First-principles data

rVV10 predicts that trigonal strontium manganese iodide (Sr<sub>2</sub>MnI<sub>6</sub>) (P-31m) has a cell volume (Z = 1) of 373.4 Å³. PBE gives rhombohedral KNbO<sub>3</sub> (R3m) a cell volume (hexagonal axes, Z = 3) of 200.7 Å³. r2SCAN+D3(BJ) predicts that trigonal SnWS<sub>3</sub>Se (P3m1) has a unit-cell volume (6 atoms) of 124.4 Å³. MACE-MPA-0 (machine-learned potential) gives orthorhombic palladium platinum silicide (PdPtSi<sub>4</sub>) (Fdd2) a unit cell volume (Z = 8) of 778.0 Å³. r2SCAN gives B2 LaHg a unit cell volume of 59.79 Å³ and a number of formula units Z of 1. PBEsol gives Ti4N5 (I4/m) a cell volume of 179.5 Å³ and a number of formula units Z of 2. HISS gives Ca2ZnGa3Al4 (P-4m2) a volume of the unit cell (Z = 1) of 198.8 Å³. r2SCAN predicts that chalcopyrite CdSiAs2 (I-42d) has a volume of the unit cell (Z = 4) of 383.1 Å³ and a volume per atom of 23.95 Å³. HSE06 predicts that orthorhombic copper titanium oxide (Cu<sub>4</sub>TiO<sub>4</sub>) (Immm) has a cell volume (Z = 2) of 219.4 Å³. r2SCAN gives GaSnSbO6 (Pnc2) a unit cell volume (36 atoms) of 395.3 Å³. r2SCAN+D3(BJ)-ATM gives rhombohedral sodium bismuth tin oxide (NaBiSn<sub>2</sub>O<sub>6</sub>) (R3) a cell volume V (hexagonal axes, Z = 3) of 384.9 Å³ and a volume per atom of 12.83 Å³. PBEsol gives Fe3InPb2 (Cmmm) a cell volume V (Z = 2) of 221.9 Å³ and a volume per atom of 18.49 Å³. PBEsol predicts that orthorhombic Ni<sub>2</sub>PtMn intermetallic (Pmmm) has a volume of the unit cell of 48.39 Å³ and a number of atoms in the cell of 4. PBE gives monoclinic magnesium cadmium zinc oxide (MgCd<sub>2</sub>Zn<sub>3</sub>O<sub>6</sub>) (Cm) a volume of the conventional unit cell of 329.3 Å³ and a number of atoms in the cell of 24. MACE-MPA-0 (machine-learned potential) predicts that monoclinic Au<sub>2</sub>HgSnSeTe<sub>3</sub> (Cm) has a volume of the conventional unit cell of 530.5 Å³ and a number of formula units Z of 2. PBE gives orthorhombic tantalum molybdenum carbide (Ta<sub>3</sub>Mo<sub>2</sub>C<sub>5</sub>) (Immm) a unit cell volume of 218.1 Å³ and a number of formula units Z of 2. PBEsol+D3(BJ) gives InGa2Se3 (C2/m) a unit cell volume of 592.0 Å³ and a number of atoms in the cell of 24. r2SCAN+SOC predicts that tetragonal Sc<sub>3</sub>Zr intermetallic (I4/mmm) has a unit-cell volume of 192.9 Å³ and a number of atoms in the cell of 8. r2SCAN gives GdAlO3 (P63/mmc) a cell volume V of 121.8 Å³, a number of formula units Z of 2 and a volume per atom of 12.18 Å³. PBEsol gives cubic PtCuAl intermetallic (F-43m) a unit cell volume of 184.2 Å³ and a number of atoms in the cell of 12. HSE06 predicts that CsCdTlCl6 (P312) has a conventional cell volume (9 atoms) of 317.5 Å³. r2SCAN+rVV10 gives monoclinic MgIn<sub>4</sub>As<sub>4</sub>Te (C2/m) a volume of the unit cell (Z = 4) of 1158 Å³. r2SCAN predicts that MgMnCd2 (Fm-3m) has a cell volume V (16 atoms) of 305.0 Å³ and a volume per atom of 19.06 Å³. HSE06+D3 predicts that monoclinic Hg<sub>2</sub>Ge<sub>2</sub>AsP<sub>3</sub> (C2) has a unit cell volume of 354.2 Å³, a number of formula units Z of 2 and a volume per atom of 22.14 Å³.